Calculated properties

Crystal	Symmetry	Method	ΔE$_{f}$ [eV/atom]
ScSbTe$_{3}$	R3m	r2SCAN+rVV10	-0.77